Simulation summary

- GaMn6Nb4Zn in P-3m1, no. 164: PBEsol shear modulus 68 GPa, E-modulus 186 GPa
- Ba6BrI3P2 in C2/m, no. 12: r2SCAN+rVV10 shear modulus 15.8 GPa, E-modulus 40.5 GPa, Poisson's ratio σ 0.28, mass density 4.79 g/cm^3, bulk modulus under hydrostatic loading 30.5 GPa, universal anisotropy factor A_U 2.5
- Ca5Mn5O24Sr3Ti3 in P1, no. 1: r2SCAN+U shear modulus 108 GPa, E-modulus 272 GPa, Poisson's ratio σ 0.26, mass density 4.81 g/cm^3, bulk modulus under hydrostatic loading 188 GPa, universal anisotropy factor A_U 0.04
- B4PtRh4Sr2 in Fmmm, no. 69: r2SCAN shear modulus 89.1 GPa, E-modulus 227 GPa, Poisson's ratio σ 0.27, mass density 8.66 g/cm^3, bulk modulus under hydrostatic loading 165 GPa, universal anisotropy factor A_U 0.25
- F6InSn in Fm-3m, no. 225: r2SCAN shear modulus 32.4 GPa, E-modulus 86.4 GPa, Poisson's ratio σ 0.33, mass density 3.90 g/cm^3, bulk modulus under hydrostatic loading 86.9 GPa, universal anisotropy factor A_U 8.1
- C6H4AgN5 in P-1, no. 2: r2SCAN+rVV10 shear modulus 8.2 GPa, E-modulus 21.8 GPa, Poisson's ratio σ 0.33, mass density 2.56 g/cm^3, bulk modulus under hydrostatic loading 15.0 GPa, universal anisotropy factor A_U 6.5
- Pd3Pt4Zn in C2/m, no. 12: r2SCAN shear modulus 59.4 GPa, E-modulus 164 GPa, Poisson's ratio σ 0.38, mass density 16.2 g/cm^3, bulk modulus under hydrostatic loading 220 GPa, universal anisotropy factor A_U 1.1
- Fe3N8Zn9 in P-1, no. 2: r2SCAN shear modulus 55 GPa, E-modulus 147 GPa
- YRuAl11 in C2/m: r2SCAN shear modulus 51.8 GPa, E-modulus 133 GPa, Poisson's ratio σ 0.28, mass density 3.75 g/cm^3, bulk modulus under hydrostatic loading 102 GPa, universal anisotropy factor A_U 0.26
- Mo3Nb4Rh in Pmmm, no. 47: r2SCAN shear modulus 82.9 GPa, E-modulus 221 GPa, Poisson's ratio σ 0.34, mass density 9.59 g/cm^3, bulk modulus under hydrostatic loading 226 GPa, universal anisotropy factor A_U 0.54
- antiperovskite InLa3O: r2SCAN+rVV10 shear modulus 41.5 GPa, E-modulus 105 GPa, Poisson's ratio σ 0.26, mass density 7.01 g/cm^3, bulk modulus under hydrostatic loading 72.8 GPa, universal anisotropy factor A_U 0.03
- lithium tellurate in C2/c, no. 15: r2SCAN+rVV10 shear modulus 47 GPa, E-modulus 117 GPa
- C8H20BNaO4 in P21212, no. 18: r2SCAN+rVV10 shear modulus 3.7 GPa, E-modulus 9.8 GPa, Poisson's ratio σ 0.34, mass density 1.14 g/cm^3, bulk modulus under hydrostatic loading 9.2 GPa, universal anisotropy factor A_U 3.8
- AuHf in P4/nmm, no. 129: r2SCAN shear modulus 66.9 GPa, E-modulus 175 GPa, Poisson's ratio σ 0.31, mass density 16.2 g/cm^3, bulk modulus under hydrostatic loading 153 GPa, universal anisotropy factor A_U 0.83
- CuTa2O6 in Immm: r2SCAN shear modulus 113 GPa, E-modulus 287 GPa, Poisson's ratio σ 0.27, mass density 8.14 g/cm^3, bulk modulus under hydrostatic loading 204 GPa, universal anisotropy factor A_U 0.96
- CoIn4 in P4/mmm: r2SCAN+rVV10 shear modulus 14 GPa, E-modulus 40 GPa